Computed values

crystal  symmetry  case  theory  remark  result
La2MgGeO6  R-3  Mg on La's site, in the growth that favours it most  r2SCAN with HSE06 band edges  further charges may be stable  formation energy (charge +1, Fermi level at VBM) 1.84 eV; formation energy (charge -1, Fermi level at VBM) 3.78 eV
Sr4Zr3TiO12  P-1  Zr on Sr's site, site 2i at 0.5 0.98 0.74, in the growth that favours it most  r2SCAN with HSE06 band edges  further charges may be stable  formation energy (charge +2, Fermi level at VBM) -6.63 eV; formation energy (charge +1, Fermi level at VBM) -2.83 eV